{"compound": "RbK4F5", "space_group": "C2/m", "method": "HSE06", "volume of the unit cell [Å³]": 401.7, "number of atoms in the cell": 20}
{"compound": "HfW2Mo9N6", "space_group": "Imm2", "method": "r2SCAN", "volume of the unit cell [Å³]": 439.2, "number of atoms in the cell": 36}
{"compound": "PdAuSn6", "space_group": "R-3", "method": "r2SCAN", "volume of the unit cell (hexagonal axes, 24 atoms) [Å³]": 596.9, "volume per atom [Å³]": 24.87}
{"compound": "Ni12MgSi3", "space_group": "P4/mmm", "method": "SevenNet-0 (machine-learned potential)", "volume of the unit cell (16 atoms) [Å³]": 176.7}
{"compound": "LaCu4Ag", "space_group": "Cmmm", "method": "r2SCAN", "volume of the unit cell [Å³]": 199.6, "number of atoms in the cell": 12}
{"compound": "Ni3Pt4Ga", "space_group": "I4/mmm", "method": "LDA", "volume of the unit cell (16 atoms) [Å³]": 205.6}
{"compound": "LiNd5S8", "space_group": "I-4", "method": "r2SCAN", "volume of the unit cell [Å³]": 627.8, "number of atoms in the cell": 28}
{"compound": "Ba2Cu3NiP8", "space_group": "P-4m2", "method": "r2SCAN", "volume of the unit cell [Å³]": 258.6, "number of atoms in the cell": 14}
{"compound": "NbSnS3Se", "space_group": "Pm", "method": "r2SCAN+D3(BJ)", "volume of the unit cell (6 atoms) [Å³]": 137.1}
{"compound": "Ni3HgC", "space_group": "Pm-3m", "method": "r2SCAN", "volume of the unit cell (5 atoms) [Å³]": 57.07, "volume per atom [Å³]": 11.41}
{"compound": "CsKI2", "space_group": "P-3m1", "method": "r2SCAN", "volume of the unit cell (4 atoms) [Å³]": 205.5, "volume per atom [Å³]": 51.38}
{"compound": "ZnSiN2", "space_group": "R3m", "method": "MACE-MPA-0+D3(BJ) (machine-learned potential)", "volume of the unit cell (hexagonal axes, Z = 3) [Å³]": 127.1, "volume per atom [Å³]": 10.59}
{"compound": "SnSSe", "space_group": "I212121", "method": "PBE+D3(BJ)", "volume of the unit cell [Å³]": 339.1, "number of formula units Z": 4}
{"compound": "LiAc2OsSe6", "space_group": "Fm-3m", "method": "SevenNet-0 (machine-learned potential)", "volume of the unit cell (40 atoms) [Å³]": 981.1}
{"compound": "YZn2", "space_group": "Imma", "method": "r2SCAN", "volume of the unit cell (12 atoms) [Å³]": 236.6, "volume per atom [Å³]": 19.71}
{"compound": "LaPtCdCu", "space_group": "F-43m", "method": "PBEsol", "volume of the unit cell (Z = 4) [Å³]": 322.4}
{"compound": "CdIn4As4Te", "space_group": "C2/m", "method": "r2SCAN+rVV10", "volume of the unit cell (Z = 4) [Å³]": 1162, "volume per atom [Å³]": 29.05}
{"compound": "VMoP2", "space_group": "P-6m2", "method": "PET-MAD-S 1.6 (machine-learned potential)", "volume of the unit cell [Å³]": 221.3, "number of formula units Z": 4, "volume per atom [Å³]": 13.83}
{"compound": "Co3Ru2Si10", "space_group": "I4/mmm", "method": "PBEsol", "volume of the unit cell [Å³]": 401.0, "number of formula units Z": 2}
{"compound": "MgSiCo2", "space_group": "Fm-3m", "method": "MS1", "volume of the unit cell (Z = 4) [Å³]": 179.7}
{"compound": "Au", "space_group": "Im-3m", "method": "optB88-vdW", "volume of the unit cell (2 atoms) [Å³]": 35.82}
{"compound": "Ba2CoKN", "space_group": "P4/mmm", "method": "r2SCAN+rVV10", "volume of the unit cell (Z = 1) [Å³]": 130.0}
{"compound": "CoCu4Ag4", "space_group": "I4/mmm", "method": "PBEsol", "remark": "not the ground state", "volume of the unit cell (18 atoms) [Å³]": 246.9}
{"compound": "ScCuPb", "space_group": "P-62m", "method": "PBEsol", "volume of the unit cell (Z = 3) [Å³]": 174.8}
{"compound": "Cd2CoWO6", "space_group": "P21/c", "method": "r2SCAN+U", "volume of the unit cell (Z = 2) [Å³]": 229.6}
{"compound": "GaAl2N3", "space_group": "Immm", "method": "SevenNet-l3i5+D3(BJ) (machine-learned potential)", "volume of the unit cell (12 atoms) [Å³]": 103.5}
{"compound": "PtF3", "space_group": "R-3c", "method": "HSE06", "remark": "doubtful: it relaxed to a cell whose proportions differ from the given one's by over 8%", "volume of the unit cell (hexagonal axes) [Å³]": 371.2, "number of formula units Z": 6, "volume per atom [Å³]": 15.47}
{"compound": "Ca5Ga2As6", "space_group": "Pbam", "method": "r2SCAN", "volume of the unit cell [Å³]": 620.4, "number of atoms in the cell": 26}
{"compound": "NbCo3B2", "space_group": "P6/mmm", "method": "HSE06", "volume of the unit cell (6 atoms) [Å³]": 57.33, "volume per atom [Å³]": 9.554}
{"compound": "SrCoO2Br", "space_group": "Cmcm", "method": "r2SCAN+U", "volume of the unit cell [Å³]": 388.4, "number of formula units Z": 4}
{"compound": "LaLuO3", "space_group": "P3m1", "method": "PBE", "volume of the unit cell [Å³]": 74.74, "number of atoms in the cell": 5}
{"compound": "Y4BiSb3", "space_group": "Cmmm", "method": "PBEsol", "volume of the unit cell (Z = 2) [Å³]": 464.7, "volume per atom [Å³]": 29.04}